Computed values

With r2SCAN+U, we obtain for BaCr2Nb2O11 [#5] an average volume per atom of 15.4 Å^3/atom. Calculations on AgGa2Ta [#123] with DFT-r2SCAN yield an average volume per atom of 16.1 Å^3/atom. With r2SCAN+rVV10, we obtain for KLi2PSe4 [I-42m] an average volume per atom of 24.3 Å^3/atom. Calculations on IKO6Sb4 [#191] with DFT-r2SCAN yield an average volume per atom of 23.1 Å^3/atom.